First-principles data

DFT-r2SCAN predicts that Zn2Sn2AsP3 [C2] has a max. principal κL (300 K, BTE, r2SCAN) of 27.05 W/mK and an increase in κL from natural abundance to isotopically pure at 300 K in r2SCAN of 5.9 %. r²SCAN+U gives monoclinic nickel(II) niobate (NiNb₂O₆) [C2/m] an E_f of -2.59 eV atom⁻¹. DFT-r2SCAN predicts that tetragonal Sc₂FeRh [P4/mmm] has an optical absorption per unit volume of a small spherical particle in water between 400 and 700 nm of 19 μm²/μm³ and an optical absorption per unit volume of a small spherical particle in water between 700 and 1350 nm of 6.4 μm²/μm³. r²SCAN+rVV10 predicts that orthorhombic RuOCl₂ [Immm] has a theoretical Eg (direct) of 0.85 eV. r²SCAN+rVV10 with HSE06 band edges predicts that Ca₂V₂O₇(001) (P1̄) grown on MoS₂(0001) (R3m) has a hole barrier from the film into the substrate of -1.98 eV and an electron barrier from the substrate into the film of 1.12 eV. r²SCAN+rVV10 shifted to the HSE06 gap predicts that monoclinic Ca₆Se₅S [C2/m] has a static refractive index n(0) of 2.23, an ε∞ of 4.96, a 589 nm refractive index of 2.33, a zero-frequency electronic birefringence Δn(0) of 0.000, a Δn(589 nm) of 0.000 and an Abbe's number of 17. r²SCAN+rVV10 predicts that triclinic Rb₂PbHgI₆ [P1] has a number of electrons in occupied 4p states per Rb atom of 6.0, a VBM-referenced center of mass of the occupied Rb 4p partial DOS of -10.20 eV, a number of electrons in occupied 6s states per Pb atom of 2.0, a VBM-referenced center of mass of the occupied Pb 6s partial DOS of -6.78 eV, a number of electrons in occupied 6p states per Pb atom of 1.6 and a number of electrons in occupied 5d states per Hg atom of 10. Measurements on YCu3Te3 (trigonal, P-3) find a density of 6.4 g/cm³ (pycnometric). DFT-r2SCAN gives rhombohedral YCu₃Te₃ [R3̄] an energy above the convex hull of 45 meV atom⁻¹, a cohesive energy per atom of 3.84 eV atom⁻¹, a volumetric mass density of 6.58 g/cm³ and a formation enthalpy with spin-orbit coupling of -0.599 eV atom⁻¹. r²SCAN+rVV10 with HSE06 band edges gives RbIO₃(112̄0) (R3m) grown on GaAs(110) (F4̄3m) a hole barrier from the film into the substrate of -2.25 eV and an electron barrier from the substrate into the film of 0.0360 eV. r²SCAN+rVV10 predicts that a-As₀.₃₇Te₀.₁₇Se₀.₄₆ (remark: a learned potential made the glass; this method failed its lab check; its conductivities tend to be low) has an Allen-Feldman thermal conductivity at 300 K of 0.143 W/mK and an α(300 K) of 0.109 mm²/s. r²SCAN+rVV10 with HSE06 band edges gives Te₂O₅(001) (P2₁) grown on GaP(110) (F4̄3m) a hole barrier from the film into the substrate of -2.47 eV and an electron barrier from the substrate into the film of -1.34 eV. r²SCAN+rVV10 with HSE06 band edges predicts that SrO(100) (Fm3̄m) grown on CaCN₂(011̄2) (R3̄m) has a hole barrier from the film into the substrate of -0.523 eV and an electron barrier from the substrate into the film of -0.602 eV.